First-principles data

Task: estimate the r²SCAN result for Cu2HgGeSeS3 (Cm).
Answer: shear modulus G 28 GPa and elastic modulus 73.7 GPa